compound  symmetry  method  result
FeGa₅Sc  P4/mmm  DFT (r2SCAN)  unit cell volume 111.1 Å³; number of atoms in the cell 7
AlAsO4  R32  r2SCAN+rVV10  unit cell volume (hexagonal axes, Z = 6) 616.3 Å³; volume per atom 17.12 Å³
Li₂MgS₄Si  Ama2  DFT-PBEsol  unit cell volume 641.5 Å³; number of formula units Z 4
Eu3Ge5  Cmcm  DFT-PBE  unit cell volume (32 atoms) 744.6 Å³